{"formula": "BaOsGa₃", "sg": "Pm-3m", "xc": "DFT (PBEsol)", "total magnetic moment per atom [μ_B/atom]": 0.00}
{"formula": "wurtzite BP", "sg": "P6₃mc", "case": "uniaxial [11-20] strain of -0.8%", "xc": "DFT (r2SCAN)", "strain energy per atom [meV per atom]": 1.052, "stress along the uniaxial loading direction (positive for tension) [GPa]": -3.455}